With r2SCAN meta-GGA, we obtain for Y3GeTe2 [C2/m, No. 12] a unit cell volume of 338.9 Å³ and a number of atoms in the cell of 12. With r2SCAN meta-GGA, we obtain for LaScS3 [Pnma, No. 62] a conventional cell volume (20 atoms) of 457.6 Å³. Calculations on La6BiAs2S3 [C2/m, No. 12] with r2SCAN+rVV10 yield a volume of the conventional unit cell (24 atoms) of 682.1 Å³ and a volume per atom of 28.42 Å³. With PET-OMat-S (machine-learned potential), we obtain for GaAlNP [P3m1, No. 156] a cell volume V (Z = 1) of 61.75 Å³ and a volume per atom of 15.44 Å³.